r²SCAN run on BaPt2Au3 (Cmmm) finished: average distance between Au and its 6 nearest neighbours = 2.801 Å